According to r²SCAN, CuZr₄Ge [I422, #97] has a ρλ along the worst axis of 17.3 ×10⁻¹⁶ Ω m².
At the r²SCAN level, Rh3Zn3Ga [Cmmm] shows a ρλ along the worst axis of 16.0 ×10⁻¹⁶ Ω m².
At the r²SCAN level, Sn₄Cu₂Rh [R3̄m, #166] shows a ρλ along the worst axis of 17.0 ×10⁻¹⁶ Ω m².
At the r²SCAN level, Ca2Pt4GaGe3 [P-4m2] shows a ρλ along the worst axis of 44.5 ×10⁻¹⁶ Ω m².
According to r²SCAN, Pt₂CaBa₃O₉ [P3̄m1, #164] has a ρλ along the worst axis of 47.3 ×10⁻¹⁶ Ω m² and a spin polarization of the current of -100 %.
According to r²SCAN, CoZr₂ [I4/mcm, #140] has a ρλ along the worst axis of 19.1 ×10⁻¹⁶ Ω m².
At the r²SCAN level, CaLaNiRh [Amm2] shows a ρλ along the worst axis of 88.0 ×10⁻¹⁶ Ω m².
According to r²SCAN, CuNbSc [P4/nmm, #129] has a ρλ along the worst axis of 22.2 ×10⁻¹⁶ Ω m².
According to r²SCAN, Pt₅NiHf₂ [Pbam, #55] has a ρλ along the worst axis of 74.8 ×10⁻¹⁶ Ω m².
According to r²SCAN, ordered RhSn₀.₂₅Ge₀.₇₅ [Pm, #6] has a ρλ along the worst axis of 31.7 ×10⁻¹⁶ Ω m².
At the r²SCAN level, MgScY₂O [P4/mmm, #123] shows a ρλ along the worst axis of 20.1 ×10⁻¹⁶ Ω m².
At the r²SCAN level, Hg [R3̄m, #166] shows a ρλ along the worst axis of 14.0 ×10⁻¹⁶ Ω m².